Calculated properties

[HSE06] SnSrSe3 (space group Pnma): calculated least direct gap = 1.10 eV, calculated band gap with spin-orbit coupling = 0.67 eV, calculated least direct gap with spin-orbit coupling = 1.07 eV
[r2SCAN+rVV10] BaCsSbSe4 (space group P21/m): calculated least direct gap = 1.54 eV, calculated band gap with spin-orbit coupling = 1.52 eV